Ba2CeThS6 (P21/c) by r²SCAN+rVV10 -> energy of formation -2.3 eV/atom
tetragonal NiIrIn2 (#123) by r2SCAN meta-GGA -> nearest neighbours (Ni–In) 2.71 Å, nearest neighbours (Ir–In) 2.80 Å
Cmcm FeAl6(100) on Pm-3m Na3OCl(110) by r²SCAN+rVV10 with HSE06 band edges (remark: this method failed a lab check: a barrier's change between two metals on one substrate) -> electron barrier 0.181 eV, hole barrier 3.48 eV
Ba2ZnIrO6 (Fm-3m) by r2SCAN meta-GGA -> shear modulus 63.1 GPa, Young's modulus 165 GPa, Poisson ratio 0.30, density 7.86 g/cm³, hydrostatic bulk modulus 140 GPa, universal anisotropy index 0.63
monoclinic BaIn2As2 (#10), electron carriers by HSE06 with spin–orbit coupling -> highest power factor over relaxation time (with a coefficient of at least 100 microvolt per K, 300 K) 1.5 ×10¹⁰ W/(m K² s), highest power factor over relaxation time (with a coefficient of at least 100 microvolt per K, 600 K) 4.9 ×10¹⁰ W/(m K² s)
CuPdSbS3 (P212121) by r2SCAN meta-GGA -> shear modulus 24 GPa, Young's modulus 62 GPa
glassy Ge33.33O66.67, Ni atom occupying a Ge site, site average by HSE06 hybrid DFT (remark: this method missed its lab check; a learned potential made the glass) -> vertical level above valence band (charge +1 to 0) 3.54 eV, vertical level below conduction band (charge +1 to 0) 1.69 eV, vertical level above valence band (charge 0 to -1) 3.12 eV, vertical level below conduction band (charge 0 to -1) 2.11 eV, vertical level above valence band (charge -1 to 0) 0.97 eV, vertical level below conduction band (charge -1 to 0) 4.25 eV
Ta2Si (I4/mcm), Li substituting for Si, 1 in 8 by r2SCAN meta-GGA -> density of states within about 0.4 eV of the Fermi level 0.553 states/eV per atom
Fm-3m RbCl(100) on P63/mmc WSe2(0001) by r²SCAN+rVV10 with HSE06 band edges -> valence offset (film less substrate) -2.15 eV, conduction offset (film less substrate) 2.72 eV
LuMo2O6 (Pna21) by r²SCAN+U -> energy of formation -2.5 eV/atom
amorphous Al52Si30Y18 oxynitride with 13% N by r²SCAN+rVV10 (remark: a learned potential made the glass; this method failed its lab check; its conductivities tend to be low) -> Allen-Feldman thermal conductivity at 300 K 1.03 W/(m K), thermal diffusivity at 300 K 0.468 mm²/s
CaCo2Ga2B (P4/mmm) by r2SCAN meta-GGA -> bulk modulus 116 GPa